DFT results

Crystal & Symmetry & System & Method & Result \\
\hline
NaSrRhF6 & P312 & (0001) in-plane biaxial strain of +1.6% & DFT (PBEsol) & volume per atom 15.2 Å3/atom \\
Y2ScSnC & P4/mmm & - & r2SCAN meta-GGA & Drude plasma frequency 3.00 eV; root-mean-square Fermi velocity 4.01 ×10⁵ m/s; bulk resistivity × electron mean free path 22.2 ×10⁻¹⁶ Ω m²; plasma frequency along the direction where it is lowest 2.97 eV; plasma frequency along the direction where it is highest 3.08 eV; ρλ product along the best axis 21.1 ×10⁻¹⁶ Ω m² \\
InAl2N3 & Imm2 & (010) in-plane biaxial strain of +1%, no out-of-plane cell relaxation & GAM & calculated smallest direct gap 1.741 eV \\
selenium(IV) oxide & P2_12_12_1 & - & LAK & calculated smallest direct gap 4.046 eV \\